DFT results

At the r2SCAN+U+rVV10 level, FrCoCl₃ [P6₃/mmc] shows an elastic modulus c11 of 36.4 GPa, an elastic modulus c12 of 14.2 GPa, an elastic modulus c13 of 8.9 GPa, an elastic modulus c33 of 64.0 GPa and an elastic modulus c44 of 9.2 GPa.
At the r²SCAN level, BaY2ZnO5 [Pnma] shows an elastic modulus c11 of 246 GPa, an elastic modulus c12 of 71.5 GPa, an elastic modulus c13 of 100 GPa, an elastic modulus c22 of 301 GPa, an elastic modulus c23 of 70.1 GPa and an elastic modulus c33 of 216 GPa.
According to r²SCAN, Zr₃RuZn₂ [P4/mmm] has an elastic modulus c11 of 212 GPa, an elastic modulus c12 of 101 GPa, an elastic modulus c13 of 107 GPa, an elastic modulus c33 of 170 GPa, an elastic modulus c44 of 63.8 GPa and an elastic modulus c66 of 78.2 GPa.
At the r2SCAN+rVV10 level, C₂H₃N [Cmc2₁] shows an elastic modulus c11 of 22.0 GPa, an elastic modulus c12 of 4.3 GPa, an elastic modulus c13 of 7.5 GPa, an elastic modulus c22 of 25.6 GPa, an elastic modulus c23 of 10.8 GPa and an elastic modulus c33 of 20.4 GPa.
At the r²SCAN level, LaY₄Se₅ [C2/m] shows an elastic modulus c46 of -25.9 GPa.
At the r²SCAN level, ErV₂Al₂₀ [Fd3̄m] shows an elastic modulus c11 of 179 GPa, an elastic modulus c12 of 63.5 GPa and an elastic modulus c44 of 70.4 GPa.
At the r2SCAN+rVV10 level, C₁₄H₁₇ClN₂ [P1̄] shows an elastic modulus c44 of 4.0 GPa, an elastic modulus c55 of 7.6 GPa, an elastic modulus c66 of 8.6 GPa, an elastic modulus c14 of -0.5 GPa, an elastic modulus c15 of -2.0 GPa and an elastic modulus c16 of -0.3 GPa.
According to r2SCAN+rVV10, BaBiSe₃ [C2/m] (remark: elastically unstable) has an elastic modulus c11 of 43.8 GPa, an elastic modulus c12 of 19.3 GPa, an elastic modulus c13 of 16.0 GPa, an elastic modulus c22 of 94.9 GPa, an elastic modulus c23 of 24.5 GPa and an elastic modulus c33 of 36.2 GPa.
At the r2SCAN+U and HSE06 level, AlCrMoO₆ [P4₂nm] shows an elastic modulus c11 of 309 GPa, an elastic modulus c12 of 209 GPa, an elastic modulus c13 of 140 GPa, an elastic modulus c33 of 477 GPa, an elastic modulus c44 of 126 GPa and an elastic modulus c66 of 227 GPa.
According to r²SCAN, Ca₂LaSi₄ [Immm] has an elastic modulus c44 of 47.4 GPa, an elastic modulus c55 of 41.0 GPa and an elastic modulus c66 of 66.1 GPa.
At the r2SCAN+rVV10 level, V₂Se₉ [C2/c] shows an elastic modulus c46 of 2.6 GPa.
At the r2SCAN+rVV10 level, La₄AsN₂Te₂ [C2/m] shows an elastic modulus c11 of 88.1 GPa, an elastic modulus c12 of 30.5 GPa, an elastic modulus c13 of 34.2 GPa, an elastic modulus c22 of 104 GPa, an elastic modulus c23 of 39.0 GPa and an elastic modulus c33 of 83.6 GPa.
According to r²SCAN, Y₄As₃S [I4/mmm] has an elastic modulus c11 of 204 GPa, an elastic modulus c12 of 26.9 GPa, an elastic modulus c13 of 27.1 GPa, an elastic modulus c33 of 204 GPa, an elastic modulus c44 of 46.1 GPa and an elastic modulus c66 of 46.1 GPa.
At the r2SCAN+rVV10 level, VTeSe₄ [P1̄] shows an elastic modulus c44 of 14.3 GPa, an elastic modulus c55 of 12.2 GPa, an elastic modulus c66 of 15.3 GPa, an elastic modulus c14 of 0.1 GPa, an elastic modulus c15 of 1.7 GPa and an elastic modulus c16 of 2.3 GPa.
According to r²SCAN, La₃Rh₂PtSn₃ [P6̄2m] has an elastic modulus c11 of 145 GPa, an elastic modulus c12 of 71.9 GPa, an elastic modulus c13 of 78.6 GPa, an elastic modulus c33 of 165 GPa and an elastic modulus c44 of 46.8 GPa.
According to r2SCAN+rVV10, Cr(C₃H₆O)₂(SCN)₂ [P1̄] has an elastic modulus c45 of -0.9 GPa, an elastic modulus c46 of -1.1 GPa and an elastic modulus c56 of 0.1 GPa.
At the r²SCAN level, CrRhAl₅ [P4/mmm] shows an elastic modulus c11 of 208 GPa, an elastic modulus c12 of 35.8 GPa, an elastic modulus c13 of 86.9 GPa, an elastic modulus c33 of 157 GPa, an elastic modulus c44 of 82.5 GPa and an elastic modulus c66 of 37.1 GPa.
According to r²SCAN, Y₁₂Ni₆Pb [Im3̄] has an elastic modulus c11 of 102 GPa, an elastic modulus c12 of 38.3 GPa and an elastic modulus c44 of 27.7 GPa.
According to r²SCAN, YSc₅Ru₄ [P4/mmm] has an elastic modulus c11 of 218 GPa, an elastic modulus c12 of 55.5 GPa, an elastic modulus c13 of 56.3 GPa, an elastic modulus c33 of 157 GPa, an elastic modulus c44 of 34.9 GPa and an elastic modulus c66 of 29.3 GPa.
According to r2SCAN+rVV10, SmAsTe [Pnma] has an elastic modulus c11 of 123 GPa, an elastic modulus c12 of 53.7 GPa, an elastic modulus c13 of 39.7 GPa, an elastic modulus c22 of 130 GPa, an elastic modulus c23 of 36.9 GPa and an elastic modulus c33 of 123 GPa.
According to r²SCAN, Sc3Pt2Au [P4/mmm] has an elastic modulus c11 of 182 GPa, an elastic modulus c12 of 120 GPa, an elastic modulus c13 of 112 GPa, an elastic modulus c33 of 188 GPa, an elastic modulus c44 of 51.4 GPa and an elastic modulus c66 of 49.5 GPa.
According to r2SCAN+U+rVV10, VO(SeO₃)·H₂O [P1̄] has an elastic modulus c24 of 3.7 GPa, an elastic modulus c25 of 1.9 GPa, an elastic modulus c26 of 31.9 GPa, an elastic modulus c34 of -21.5 GPa, an elastic modulus c35 of -13.5 GPa and an elastic modulus c36 of 5.1 GPa.
According to r²SCAN, Sc5Rh4Au [P4/mmm] has an elastic modulus c11 of 230 GPa, an elastic modulus c12 of 91.7 GPa, an elastic modulus c13 of 104 GPa, an elastic modulus c33 of 214 GPa, an elastic modulus c44 of 54.1 GPa and an elastic modulus c66 of 49.5 GPa.
At the r2SCAN+U level, NaHoNiWO₆ [P2₁] shows an elastic modulus c46 of -0.5 GPa.
At the r²SCAN level, Co3C [Pnma] shows an elastic modulus c11 of 431 GPa, an elastic modulus c12 of 177 GPa, an elastic modulus c13 of 191 GPa, an elastic modulus c22 of 369 GPa, an elastic modulus c23 of 160 GPa and an elastic modulus c33 of 390 GPa.
At the r2SCAN+rVV10 level, Ag₂TeSe₂S [Cc] shows an elastic modulus c44 of 8.0 GPa, an elastic modulus c55 of 13.0 GPa, an elastic modulus c66 of 10.1 GPa, an elastic modulus c15 of 3.3 GPa, an elastic modulus c25 of 10.0 GPa and an elastic modulus c35 of 7.2 GPa.
According to r²SCAN, Na₃B₂₀ [Cmmm] has an elastic modulus c44 of 58.3 GPa, an elastic modulus c55 of 50.9 GPa and an elastic modulus c66 of 211 GPa.
According to r²SCAN, CrRh₂O₆ [P4₂/mnm] has an elastic modulus c11 of 296 GPa, an elastic modulus c12 of 241 GPa, an elastic modulus c13 of 179 GPa, an elastic modulus c33 of 508 GPa, an elastic modulus c44 of 123 GPa and an elastic modulus c66 of 235 GPa.
According to r²SCAN, Fe₆GaGe [P4/mmm] has an elastic modulus c11 of 201 GPa, an elastic modulus c12 of 137 GPa, an elastic modulus c13 of 141 GPa, an elastic modulus c33 of 204 GPa, an elastic modulus c44 of 115 GPa and an elastic modulus c66 of 113 GPa.
According to r2SCAN+rVV10, C₃H₁₆N₆O₂S₃ [C2/c] has an elastic modulus c44 of 5.6 GPa, an elastic modulus c55 of 9.5 GPa, an elastic modulus c66 of 11.6 GPa, an elastic modulus c15 of 9.5 GPa, an elastic modulus c25 of -0.1 GPa and an elastic modulus c35 of -0.2 GPa.
According to r2SCAN+rVV10, Ba4AgGa [P4/mmm] has an elastic modulus c11 of 33.7 GPa, an elastic modulus c12 of 12.6 GPa, an elastic modulus c13 of 8.5 GPa, an elastic modulus c33 of 25.6 GPa, an elastic modulus c44 of 7.8 GPa and an elastic modulus c66 of 12.8 GPa.
At the r²SCAN level, AgHfO(PO4) [C2/c] shows an elastic modulus c44 of 7.6 GPa, an elastic modulus c55 of 86.1 GPa, an elastic modulus c66 of 39.4 GPa, an elastic modulus c15 of 29.8 GPa, an elastic modulus c25 of -0.1 GPa and an elastic modulus c35 of -27.0 GPa.